DFT results

When I4/mmm Mn2Au(001) on P4132 Ta3Al2C(100) is calculated with r2SCAN+rVV10, the work per unit area to separate the interface into two free surfaces is 4.37 J m-2, the smallest cross-interface atomic separation is 1.93 Å and the contact potential is -0.51 eV.
We ran r2SCAN+rVV10 on a V$_2$MoO$_8$(010) [Cmm2]/InP(110) [F-43m] junction, lattice match 3 and found that its work per unit area to separate the interface into two free surfaces is 1.01 J m-2 and its smallest cross-interface atomic separation is 1.65 Å.
We ran r2SCAN+rVV10 on a GeS(100) [Pnma]/SrGeTeO$_6$(11-22) [P312] junction and found that its work per unit area to separate the interface into two free surfaces is 0.85 J m-2, its smallest cross-interface atomic separation is 1.78 Å and its interfacial dipole energy is 0.11 eV.
We ran r2SCAN+rVV10 on Fm-3m Al(111) on Im-3m W(111), fit 4 and found that its work per unit area to separate the interface into two free surfaces is 4.51 J m-2, its smallest cross-interface atomic separation is 2.52 Å and its contact potential is -0.0319 eV.
When P63/mmc C(0001) on Fm-3m TbN(100) is calculated with r2SCAN+rVV10 (remark: this method failed a lab check: work of separation), the work per unit area to separate the interface into two free surfaces is 0.49 J m-2.
We ran r2SCAN+rVV10 on R3m MoS2(0001) on R-3m AgScO2(11-20), fit 2 and found that its work per unit area to separate the interface into two free surfaces is 0.485 J m-2, its smallest cross-interface atomic separation is 2.84 Å and its interfacial dipole energy is 0.158 eV.
When a CoAsS(010) [Pca2$_1$]/SrWO$_4$(001) [I4$_1$/a] junction is calculated with r2SCAN+rVV10, the work per unit area to separate the interface into two free surfaces is 1.10 J m-2, the smallest cross-interface atomic separation is 2.14 Å and the interfacial dipole energy is 0.944 eV.
We ran r2SCAN+rVV10 on a CuGaSe$_2$(110) [I-42d]/YF$_3$(010) [Pnma] junction and found that its work per unit area to separate the interface into two free surfaces is 0.209 J m-2, its smallest cross-interface atomic separation is 1.91 Å and its interfacial dipole energy is 0.480 eV.
We ran r2SCAN+rVV10 on a Mo$_3$Ga(110) [Pm-3n]/Ta$_5$Ge$_3$(110) [I4/mcm] junction and found that its work per unit area to separate the interface into two free surfaces is 5.29 J m-2, its smallest cross-interface atomic separation is 2.52 Å and its contact potential is -1.03 eV.
When a ZrAl$_3$(001) [I4/mmm]/W(100) [Pm-3n] junction is calculated with r2SCAN+rVV10, the work per unit area to separate the interface into two free surfaces is 4.16 J m-2, the smallest cross-interface atomic separation is 2.41 Å and the contact potential is -0.18 eV.
We ran r2SCAN+rVV10 on a Ca$_2$AsI(10-14) [R-3m]/La$_2$SiO$_5$(010) [P2$_1$/c] junction and found that its work per unit area to separate the interface into two free surfaces is 0.801 J m-2, its smallest cross-interface atomic separation is 2.14 Å and its interfacial dipole energy is 0.318 eV.
When a MoN(10-11) [P6$_3$mc]/Mg$_2$Si(111) [Fm-3m] junction is calculated with r2SCAN+rVV10 (remark: this method failed a lab check: work of separation), the work per unit area to separate the interface into two free surfaces is 1.69 J m-2.
When a CeO$_2$(110) [Fm-3m]/AlGaAs$_2$(100) [P-4m2] [zincblende (110)] junction is calculated with r2SCAN+rVV10, the work per unit area to separate the interface into two free surfaces is 2.01 J m-2, the smallest cross-interface atomic separation is 1.76 Å and the interfacial dipole energy is -1.75 eV.
When a MgI$_2$(0001) [P-3m1]/YCrO$_3$(110) [Pnma] junction is calculated with r2SCAN+rVV10, the work per unit area to separate the interface into two free surfaces is 0.29 J m-2, the smallest cross-interface atomic separation is 3.15 Å and the interfacial dipole energy is -0.03 eV.
We ran r2SCAN+rVV10 on R-3m GeSb2Te4(0001) on R-3m Bi2Se3(0001) and found that its work per unit area to separate the interface into two free surfaces is 0.32 J m-2 and its smallest cross-interface atomic separation is 3.77 Å.
We ran r2SCAN+rVV10 on a CdP$_2$(100) [Pna2$_1$]/Cu$_2$ZnSnS$_4$(100) [I-4] junction and found that its work per unit area to separate the interface into two free surfaces is 0.742 J m-2, its smallest cross-interface atomic separation is 2.14 Å and its interfacial dipole energy is -0.669 eV.
When a GeF$_2$(100) [P2$_1$2$_1$2$_1$]/Cu$_2$HgGeS$_4$(110) [I-42m] junction is calculated with r2SCAN+rVV10, the work per unit area to separate the interface into two free surfaces is 0.319 J m-2, the smallest cross-interface atomic separation is 2.06 Å and the interfacial dipole energy is -0.449 eV.
When Ca(111) deposited on TiO2-ended SrTiO$_3$(001) is calculated with r2SCAN+rVV10 (remark: this method failed its lab check), the reversible work per unit area to separate the interface into two free surfaces is 2.71 J m-2, the work of adhesion W$_{ad}$ (at most 2γ_metal) is 1.12 J m-2 and the wetting angle is 0 deg.
We ran r2SCAN+rVV10 on a LaRh(010) [Cmcm]/Ba$_5$Sb$_4$(100) [Cmce] junction (remark: this method failed a lab check: work of separation) and found that its work per unit area to separate the interface into two free surfaces is 1.09 J m-2.
We ran r2SCAN+rVV10 on an ErAs(100) [Fm-3m]/Rh(100) [Fm-3m] junction and found that its work per unit area to separate the interface into two free surfaces is 3.08 J m-2, its smallest cross-interface atomic separation is 2.42 Å and its contact potential is -1.09 eV.
When a TmIn$_3$(100) [Pm-3m]/LiAlSi(110) [F-43m] junction is calculated with r2SCAN+rVV10 (remark: this method failed a lab check: work of separation), the work per unit area to separate the interface into two free surfaces is 1.38 J m-2.
When Pnma SrHfO3(001) on I-42d CuGaSe2(110) is calculated with r2SCAN+rVV10, the work per unit area to separate the interface into two free surfaces is 1.06 J m-2, the smallest cross-interface atomic separation is 1.87 Å and the interfacial dipole energy is -1.00 eV.
When a Ta(110) [Im-3m]/RuO$_2$(110) [P4$_2$/mnm] junction is calculated with r2SCAN+rVV10, the work per unit area to separate the interface into two free surfaces is 4.81 J m-2, the smallest cross-interface atomic separation is 1.88 Å and the contact potential is -0.439 eV.
We ran r2SCAN+rVV10 on a Ta$_2$Si(112) [I4/mcm]/TaAs$_2$(10-1) [C2/m] junction and found that its work per unit area to separate the interface into two free surfaces is 2.71 J m-2, its smallest cross-interface atomic separation is 2.43 Å and its contact potential is -1.21 eV.